| formula | space group | system | functional | remark | result |
|---|---|---|---|---|---|
| rhombohedral ZnRh₄Sc₃(0001) surface | R-3m, rhombohedral | terminated by half a layer of Zn, with Rh beneath | DFT-r2SCAN | - | WF 4.2 eV |
| Cu2ZnSiTe2S2 | C2 | - | DFT-r2SCAN | - | density ρ 5.08 g/cc; decomposition energy (negative if stable) 77 meV atom⁻¹; cohesive energy per atom 3.43 eV/atom |
| Sc2Fe2CSn2 | C2/m | (010) surface, 5.1 Å film | DFT-HSE06 | - | magnetic moment 0.6 μB/atom |
| tetragonal ordered CdTe₀.₅Se₀.₅ | P-4m2, tetragonal | - | r²SCAN+rVV10 | - | density ρ 5.71 g/cc; decomposition energy (negative if stable) 15 meV atom⁻¹; cohesive energy per atom 2.57 eV/atom |
| trigonal ordered Sr₀.₅Ca₀.₅AuGa | P-3m1, trigonal | - | DFT-r2SCAN | without LO-TO splitting | ω_max(Γ) 205 cm-1 |
| Ta₄N₅(001)/Ba₂Nb₅O₉(001) interface | - | - | r²SCAN+rVV10 | - | separation work 2.70 J m-2; shortest interatomic distance across the interface 2.12 Å; contact potential Vc -0.30 eV |
| SrAs2O6 | P-31m | - | derived from a search for surface states (r²SCAN) | may differ on a face or cut of like energy | surface band gap as a percentage of the bulk gap at the semi-local level 83 % |
| LaVO4 | I41/a | - | optPBE-vdW | - | formation enthalpy -3.3 eV/atom |